Computed values

| Formula | Space group | System | Theory | Remark | Result | experimental value |
|---|---|---|---|---|---|---|
| La12Co6Cu | Im-3, cubic | - | PBEsol+DMFT at 600 K with a fixed double counting, paramagnetic | - | DMFT bandgap Eg in the PM phase 0.0 eV; DMFT quasiparticle mass enhancement m*/mb 1.14; DMFT electronic specific heat coefficient per formula unit 64.3 mJ/(mol K²); maximum DMFT instantaneous local moment √⟨m_z²⟩ 1.45 Bohr magnetons; largest PM-state long-lived site magnetic moment along one axis calculated with DMFT 0.17 Bohr magnetons | - |
| Sr2Pd4AlGe3 | P-4m2, tetragonal | - | DFT-r2SCAN | - | modulus of rigidity 32.2 GPa; Young's modulus 86.5 GPa; Poisson ratio 0.34; density 7.13 g/cm3; bulk modulus B 92.0 GPa; universal elastic anisotropy (AU) 0.73 | - |
| Ba2SrF6 | Immm | - | DFT-r2SCAN | - | maximum phonon wavenumber 357 cm^-1; highest zone-centre LO frequency 357 cm^-1; arithmetic mean of the phonon frequencies 192 cm^-1; θD (from mean phonon frequency) 367 K; largest phonon DOS gap 25 cm^-1; zero-point energy 35.6 meV/atom | - |
| Ag2BeGeS4 | I-4, tetragonal | - | DFT-r2SCAN | - | hole effective mass in the Fröhlich model 1.0 mₑ; Fröhlich-model mass m* of conduction electrons 0.24 mₑ | - |
| Ni12Cu2Si7 | P-6, hexagonal | - | DFT-r2SCAN | - | hyperbolic window width 0.00 eV; average interband ε₂ between 800 and 2500 nm 29 | - |
| RbMg4BiSb2 | P4/mmm, tetragonal | - | r2SCAN+rVV10 | - | electron DOS mass mde 0.39 mₑ; effective conduction band density of states (300 K) 6.1e+18 cm⁻³; energy of the next conduction band above the lowest one 1.18 eV; hole mass 0.63 mₑ; m*_DOS,h 1.6 mₑ; effective density of states at the valence band edge at 300 K 5.1e+19 cm⁻³ | - |
| Ba3Ir2O7 | I4/mmm | - | DFT-r2SCAN | - | density 8.72 g/cm3; E_compound − E_competing phases 55 meV/atom; atomisation energy per atom 5.32 eV atom⁻¹; N(EF) 0.42 per eV per atom | - |
| Au5In2Ga | P1 | - | DFT-r2SCAN | - | interband ε2 at 0.5 eV 125; interband ε2 at 0.75 eV 91; interband ε2 at 1 eV 55; interband ε2 at 1.25 eV 39; interband ε2 at 1.5 eV 31; interband ε2 at 2 eV 20 | - |
| ordered BaTe0.5Se0.5 | P4/mmm, tetragonal | - | r2SCAN+rVV10 shifted to the HSE06 gap | - | refractive index perpendicular to the c axis at 589 nm 2.45; refractive index along the c axis at 589 nm 2.44 | - |
| K2PuCl6 | C2/m, monoclinic | (001) surface, 12.0 Å thick layer | HISS | - | largest atomic spin magnetic moment 3.913 Bohr magnetons | - |
| K3Hg11 | Immm | - | DFT-r2SCAN | - | average interband ε₂ between 800 and 2500 nm 17 | - |
| rhombohedral NdOF | - | conduction-band electrons | r2SCAN with spin–orbit coupling | - | thermopower at 900 K for a doping level of 1e+18 cm⁻³ -742 μV/K; thermopower at 900 K for a doping level of 1e+19 cm⁻³ -543 μV/K; thermopower at 900 K for a doping level of 1e+20 cm⁻³ -345 μV/K; thermopower at 900 K for a doping level of 1e+21 cm⁻³ -148 μV/K | - |
| ordered SrMg0.5Zn0.5 | P4/mmm, tetragonal | - | DFT (LDA) | - | density of electronic states g(E) within roughly 0.2 eV on either side of the Fermi level 0.767 states/eV per atom; mean Fermi velocity ⟨vF⟩ 4.197 10⁵ m/s | - |
| La4InSbS9 | P41212, tetragonal | - | r2SCAN+D4 | - | computed direct gap Eg^dir 2.67 eV | optical gap = 2.07 eV |
| Hf2TlC | P63/mmc, hexagonal | - | DFT-r2SCAN | - | formation energy per atom -0.72 eV atom⁻¹ | - |
| BaPt3As | Cmcm, orthorhombic | (110) surface, 10.9 Å thick layer | r2SCAN+SOC | doubtful: it includes the strain energy of another functional's geometry | surface energy per unit area 0.77 J/m2 | - |